{"compound": "monoclinic ordered Ba0.2Ca0.8Se", "space_group": "C2/m", "method": "r2SCAN+rVV10", "K/μ": 1.54, "longitudinal wave speed cL [km/s]": 4.73, "S-wave velocity VS [km/s]": 2.79, "Debye-averaged speed of sound [km/s]": 3.09, "ΘD [K]": 304, "κ_min [W/m·K]": 0.63}